Calculated properties

| formula | symmetry | case | method | remark | result |
|---|---|---|---|---|---|
| As1 Cs1 Li2 | R-3m | - | PBEsol+D3(BJ) | - | orientationally averaged effective hole mass (harmonic average) 0.336 m0; Voigt–Reuss–Hill shear modulus 18.11 GPa; polycrystalline Young's modulus (Hill) 43.37 GPa; stiffness matrix element C11 75.64 GPa; stiffness matrix element C12 10.24 GPa |
| Cr1 O3 Si1 | Pmma | - | SOGGA | not the ground state; doubtful | orientationally averaged effective hole mass (harmonic average) 2.495 m0 |
| Br12 Pb3 Rb4 Sn1 | I4/m | - | PBEsol | - | orientationally averaged effective hole mass (harmonic average) 0.189 m0 |
| Cl2 I1 P1 Zn3 | Pm | - | GLLB-SC | - | orientationally averaged effective hole mass (harmonic average) 0.436 m0 |
| Ba2 Pb1 S4 Sr1 | P2/m | - | vdW-DF3-opt1 | doubtful | orientationally averaged effective hole mass (harmonic average) 0.569 m0 |
| Cd1 Pb4 Se4 Te1 | I4/m | - | HSE06 | - | orientationally averaged effective hole mass (harmonic average) 0.321 m0 |
| Co1 O2 Pb2 Se2 Zn1 | P3m1 | - | HISS | not the ground state | orientationally averaged effective hole mass (harmonic average) 0.459 m0; Voigt–Reuss–Hill shear modulus 25.53 GPa; polycrystalline Young's modulus (Hill) 68.03 GPa; stiffness matrix element C11 104.7 GPa; stiffness matrix element C12 53.97 GPa; stiffness matrix element C13 50.14 GPa |
| Nb1 O7 Y3 | C222_1 | - | OFR2 | - | orientationally averaged effective hole mass (harmonic average) 1.894 m0 |
| Ge2 O8 Ti1 Zr1 | I-4 | (001) plane strained biaxially by +2.4%, remaining dimensions unchanged | mBJ | - | orientationally averaged effective hole mass (harmonic average) 1.129 m0 |
| C6H6IN | P2_1/m | - | r²SCAN+D3(BJ) | - | orientationally averaged effective hole mass (harmonic average) 3.539 m0 |
| Cd2Mg3ZnS6 | P1 | - | PBEsol | - | orientationally averaged effective hole mass (harmonic average) 0.491 m0; Voigt–Reuss–Hill shear modulus 19.77 GPa; polycrystalline Young's modulus (Hill) 53.59 GPa; frequency of the highest optical mode at Γ in the computed cell 356.3 cm⁻¹; enthalpy of mixing ΔH_mix from the Cc end members CdZn2S3 and CdMg2S3 3.676 meV atom⁻¹; polycrystalline Poisson's ratio ν (Hill average) 0.355 |
| Bi1 Cl2 Sb1 Te2 | Pm | - | GLLB-SC | - | orientationally averaged effective hole mass (harmonic average) 0.957 m0 |
| Ga1 Li1 Se4 Zn2 | I-42m | - | vdW-DF2 | - | orientationally averaged effective hole mass (harmonic average) 0.319 m0 |
| Ag1 Al3 P2 Te2 | P-4m2 | - | r²SCAN | - | orientationally averaged effective hole mass (harmonic average) 0.616 m0 |
| At1 Br2 Cl1 | Cmc2_1 | - | r²SCAN+D3(BJ) | - | orientationally averaged effective hole mass (harmonic average) 1.440 m0 |
| Ba1 I1 Li1 O6 Sr1 | R3 | - | r²SCAN | doubtful | orientationally averaged effective hole mass (harmonic average) 1.464 m0 |